r2SCAN meta-GGA run on tetragonal TiNi4Si2 in No. 136 finished: field gradient Vzz (Ti) = -2.13 ×10²¹ V/m², field gradient's asymmetry (Ti) = 0.12, quadrupole coupling size (Ti) = 12.7 MHz, highest NQR line (Ti) = 2.72 MHz, field gradient Vzz (Ni) = 1.78 ×10²¹ V/m², field gradient's asymmetry (Ni) = 0.38
DFT (PBEsol) run on CsRb3AuI2Cl in Pm finished: bulk modulus = 12 GPa
r2SCAN with HSE06 band edges run on NiSi/InP(100) (remark: this method failed a lab check: a barrier's change between two contacts on one III–V crystal; this method failed a lab check: a barrier's change between two nitrides or other such compounds on Si or Ge) finished: electron barrier = 0.39 eV, hole barrier = 0.94 eV
r2SCAN+rVV10 run on orthorhombic ZrI3 in No. 59 finished: shear modulus = 10 GPa, Young's modulus = 24 GPa
r2SCAN+rVV10 run on rhombohedral MgCd4Se5 in No. 160 finished: mean electron effective mass = 0.13 electron masses
r2SCAN meta-GGA run on orthorhombic MgGa2Al in No. 62 finished: electrons per atom (filled shells, Ga 4s) = 1.2, band centre from the Fermi level (filled shells, Ga 4s) = -6.46 eV, electrons per atom (filled shells, Ga 4p) = 2.4, band centre from the Fermi level (filled shells, Ga 4p) = -3.72 eV, electrons per atom (filled shells, Al 3p) = 2.2, band centre from the Fermi level (filled shells, Al 3p) = -4.22 eV
r2SCAN meta-GGA run on tetragonal Sr2Ca2Mg in No. 139 finished: permittivity at 633 nm (ε1) = -5.8, permittivity at 633 nm (ε2) = 4.3
PBEsol+DMFT run on monoclinic Ca2MgRuO6 in No. 12, Sr_Mg, sublattice concentration 1/4 finished: largest lasting moment of a d shell in the paramagnet = 1.717 μB, largest instantaneous moment of a d shell = 2.248 μB
r2SCAN with HSE06 band edges run on β-CaB4O7, Va_B, site multiplicity 4, Wyckoff letter b, coordinates 0.25, 0.82, 0.02 (remark: further charges may be stable) finished: unpaired electrons (charge +3) = 0.00, unpaired electrons (charge +2) = 1, unpaired electrons (charge +1) = 0.00, unpaired electrons (charge -1) = 0.00, unpaired electrons (charge -2) = 1, unpaired electrons (charge -3) = 0.00
r2SCAN with spin–orbit coupling run on hexagonal Sr3FeN3 in No. 176 finished: orbital moments (spins along c, Fe) = -0.008 μB
r2SCAN+D3(BJ)-ATM run on CaMgO2 in Pmmn, +0.8% biaxial strain in the (001) plane finished: lowest optical phonon at the zone centre (negative if imaginary) = 77.59 cm⁻¹, mean electronic relative permittivity = 3.372, long-wavelength refractive index (mean over directions) = 1.836
MACE-MPA-0 (machine-learned potential) run on Ca3Cu2Ga in P4/mmm finished: elastic constant C44 = 26.34 GPa, Poisson's ratio (Hill average) = 0.234, longitudinal speed of sound in a polycrystal = 4.326 km/s, transverse speed of sound in a polycrystal = 2.549 km/s, elastic Debye temperature = 294.2 K
r2SCAN with HSE06 band edges run on monoclinic Ba3Ca2Si2N6 in No. 15, Cr_Ca, in the growth environment that most promotes this defect (remark: further charges may be stable) finished: formation energy with Fermi level at valence band top (charge +3) = -0.67 eV, formation energy with Fermi level at valence band top (charge +2) = -0.31 eV, formation energy with Fermi level at valence band top (charge +1) = 0.83 eV, formation energy with Fermi level at valence band top (charge 0) = 2.34 eV, formation energy with Fermi level at valence band top (charge -1) = 4.77 eV
r2SCAN meta-GGA run on tetragonal Sc3Ir2Pd in No. 123 finished: mean Bader basin volume (Sc) = 9.9 Å³, mean Bader basin volume (Ir) = 24.4 Å³, mean Bader basin volume (Pd) = 23.4 Å³
r2SCAN+U run on orthorhombic Cr2TiO5 in No. 63 finished: magnetisation = 0.79 T
r2SCAN with spin–orbit coupling run on Sc2Se3 in R-3m finished: valence spin splitting = 0.00 meV, valence spin splitting coefficient α = 0.00 eV Å, conduction spin splitting = 0.00 meV, conduction spin splitting coefficient α = 0.00 eV Å
r2SCAN meta-GGA run on tetragonal Ca2PtIn in No. 123 finished: wavelength (dip in reflectance) = 390 nm, reflectance (dip in reflectance) = 31 %
r2SCAN with spin-orbit coupling in second variation run on Fe6C in C2/m finished: orbital moment of the most magnetic atom in r2SCAN = 0.044 μB
HSE06 with spin–orbit coupling run on β2-Na2ThF6, hole carriers finished: highest power factor over relaxation time (300 K) = 14 ×10¹⁰ W/(m K² s), highest power factor over relaxation time (600 K) = 20 ×10¹⁰ W/(m K² s), highest power factor over relaxation time (900 K) = 21 ×10¹⁰ W/(m K² s)
r2SCAN meta-GGA run on Mg3Ir3Si8 in F-43m finished: plasma frequency = 2.10 eV, rms Fermi velocity = 2.62 ×10⁵ m/s, resistivity times mean free path = 32.0 ×10⁻¹⁶ Ω m²
r2SCAN meta-GGA run on Li in Fm-3m finished: electrons outside the atoms per formula unit = 0.83
r2SCAN+U run on perovskite NdNiO3 in No. 62 (remark: 4f moments left out) finished: log moment slope with log volume = 1.38, hydrostatic bulk modulus = 164 GPa
r2SCAN with HSE06 band edges run on tetragonal KNaLaNbO5 in No. 129, Va_O, Wyckoff position 8j (0.02, 0.02, 0.68) (remark: further charges may be stable) finished: unpaired electrons (charge +2) = 0.00, unpaired electrons (charge +1) = 1, unpaired electrons (charge 0) = 0.00
r2SCAN with spin–orbit coupling run on orthorhombic NbO(PO4) in No. 33, negative charge carriers (e⁻) finished: Seebeck coefficient at 600 K (doping 1e+18 per cm³) = -720 μV/K, Seebeck coefficient at 600 K (doping 1e+19 per cm³) = -521 μV/K, Seebeck coefficient at 600 K (doping 1e+20 per cm³) = -322 μV/K, Seebeck coefficient at 600 K (doping 1e+21 per cm³) = -113 μV/K